Mo2CrRuN4 in P-3m1, trigonal, P-3m1-ordered, unlike-pair fraction 18% by WC => N(E) within ~0.4 eV of EF 0.683 states/eV per atom
Mg5Ta4 in I4/mmm, tetragonal by r²SCAN+rVV10 => N(E) within ~0.4 eV of EF 0.526 states/eV per atom
TiZn in Cmmm, orthorhombic by r2SCAN => N(E) within ~0.4 eV of EF 0.631 states/eV per atom, directionally averaged resistivity–mean free path product 45.81 10⁻¹⁶ Ω m²
Ba4Mg8SnBiAs6 in I-42m, tetragonal by PBEsol => N(E) within ~0.4 eV of EF 0.469 states/eV per atom
MgRuAs in Pnma, orthorhombic, neutral arsenic-site vacancy, 24 atoms/cell by r2SCAN => N(E) within ~0.4 eV of EF 0.438 states/eV per atom
Ag6InSn in P-6m2, hexagonal by optB86b-vdW (remark: doubtful) => N(E) within ~0.4 eV of EF 0.261 states/eV per atom
Ti3Zn in Pm-3m, cubic by SG4 => N(E) within ~0.4 eV of EF 1.180 states/eV per atom
Ti2PtAl3 in P6_3/mmc, hexagonal, under biaxial strain of +3% in the (0001) plane by MS-B86bl => N(E) within ~0.4 eV of EF 0.576 states/eV per atom, spin polarization around the Fermi energy -16.28 %, largest local magnetic moment (spin contribution) 0.985 μ_B
V3MnGa2C2 in P3m1, trigonal, neutral interstitial hydrogen atom, 32 atoms/cell by r²SCAN+rVV10 => N(E) within ~0.4 eV of EF 0.440 states/eV per atom, spin polarization around the Fermi energy -18.36 %, largest local magnetic moment (spin contribution) 2.707 μ_B
NiHgGa in P42/mmc by r2SCAN (remark: doubtful: the average over energy may be far from the value at the Fermi level itself, and can even change the other way) => N(E) within ~0.4 eV of EF 0.419 states/eV per atom
Au7In6Sb2 in P-3m1, trigonal by r2SCAN => N(E) within ~0.4 eV of EF 0.375 states/eV per atom
SrCaMg4In2O2 in P4/mmm, 1 + 1 superlattice by PBEsol+D3(BJ) => N(E) within ~0.4 eV of EF 0.341 states/eV per atom
VSnS3Se in Ima2, orthorhombic, under biaxial strain of -1% in the (001) plane by r2SCAN => N(E) within ~0.4 eV of EF 0.460 states/eV per atom, spin polarization around the Fermi energy 69.19 %, largest local magnetic moment (spin contribution) 1.235 μ_B, E_strain 1.207 meV/atom, mean in-plane stress (negative in compression) -0.793 GPa
Co2PdAl3 in P-3m1, trigonal by r2SCAN => N(E) within ~0.4 eV of EF 0.293 states/eV per atom, spin polarization around the Fermi energy 22.78 %, largest local magnetic moment (spin contribution) 0.965 μ_B, alloy formation enthalpy from the Pm-3m parent compounds PdAl and CoAl 29.98 meV/atom
CuAl in Pm-3m by MN15-L => N(E) within ~0.4 eV of EF 0.304 states/eV per atom
Pt7Sb in Fm-3m, In substituting for Sb, 12.5% In by LDA => N(E) within ~0.4 eV of EF 1.050 states/eV per atom
güggenite (MgCu2O3) by r2SCAN => N(E) within ~0.4 eV of EF 0.350 states/eV per atom
L12 SnNi3 by r2SCAN => N(E) within ~0.4 eV of EF 0.782 states/eV per atom, isotropic shear modulus μ (Hill approximation) 87.34 GPa, modulus of elasticity (Hill average) 226.6 GPa, elastic constant C11 270.2 GPa, elastic constant C12 144.3 GPa, elastic constant C44 108.7 GPa
Mn2CoNi in I-4m2, tetragonal by r2SCAN (remark: doubtful: it relaxed to a cell whose proportions differ from the given one's by over 8%) => N(E) within ~0.4 eV of EF 0.777 states/eV per atom, spin polarization around the Fermi energy -42.16 %, largest local magnetic moment (spin contribution) 3.672 μ_B
Cu3SbSe4 in I-42m, Re substituting for Sb, 1 in 4 by LDA => N(E) within ~0.4 eV of EF 0.365 states/eV per atom
Zr2TaSi2 in P4/mbm, tetragonal, bismuth incorporated on the silicon sublattice, 12.5% Bi-doped by r2SCAN (remark: doubtful: the average over energy may be far from the value at the Fermi level itself, and can even change the other way) => N(E) within ~0.4 eV of EF 0.395 states/eV per atom
Ti5Al6 in Cmmm by PBEsol => N(E) within ~0.4 eV of EF 0.741 states/eV per atom
Pt5Se6Te4 in P-3m1 by rev-vdW-DF2 => N(E) within ~0.4 eV of EF 0.364 states/eV per atom
In6GaTe6Se in Cm by r2SCAN => N(E) within ~0.4 eV of EF 0.410 states/eV per atom
UAs2 in Pnma, orthorhombic, under biaxial strain of +2.4% in the (100) plane by HSE06 => N(E) within ~0.4 eV of EF 0.130 states/eV per atom, spin polarization around the Fermi energy 40.61 %, largest local magnetic moment (spin contribution) 1.906 μ_B; vs experiment: unstrained UAs2 (P4/nmm): ordered moment = 1.61 μB (for U, neutron diffraction)
paramelaconite (Cu4O3), germanium incorporated on the oxygen sublattice (site 2 of 2), 16.7% Ge-doped by r2SCAN => N(E) within ~0.4 eV of EF 0.278 states/eV per atom, spin polarization around the Fermi energy -30.11 %, net spin magnetization integrated over the cell 1.464 μ_B, largest local magnetic moment (spin contribution) 0.501 μ_B
USiS in P4/nmm, tetragonal, vanadium incorporated on the uranium sublattice, substituted fraction x = 1/8 by LDA => N(E) within ~0.4 eV of EF 1.581 states/eV per atom, spin polarization around the Fermi energy 40.47 %, net spin magnetization integrated over the cell 10.98 μ_B, largest local magnetic moment (spin contribution) 1.568 μ_B
C12H10AgN12 in P-1, triclinic by r2SCAN => N(E) within ~0.4 eV of EF 0.080 states/eV per atom
TiNbMo2S8 in P-6m2 by rev-vdW-DF2 => N(E) within ~0.4 eV of EF 0.332 states/eV per atom
Sc6BiSb2S3 in C2/m, monoclinic by PBEsol => N(E) within ~0.4 eV of EF 0.499 states/eV per atom, isotropic shear modulus μ (Hill approximation) 49.60 GPa, modulus of elasticity (Hill average) 124.9 GPa, ω_max(Γ) of the simulation cell 315.9 1/cm, alloy formation enthalpy from the R-3m parent compounds Sc2BiS and Sc2SbS 2.059 meV/atom, ν_VRH 0.259
Ti5CN4 in I4/mmm by optB88-vdW => N(E) within ~0.4 eV of EF 0.407 states/eV per atom
Ba3CaNi in R-3m, rhombohedral by r2SCAN => N(E) within ~0.4 eV of EF 0.841 states/eV per atom